First-principles data

When C₄H₁₀CaN₂O₁₀ [C2/c, #15] is calculated with r2SCAN+rVV10, the single-crystal elastic constant C44 is 11.7 GPa, the single-crystal elastic constant C55 is 14.9 GPa, the single-crystal elastic constant C66 is 16.9 GPa, the single-crystal elastic constant C15 is -10.9 GPa, the single-crystal elastic constant C25 is -7.9 GPa and the single-crystal elastic constant C35 is -8.4 GPa.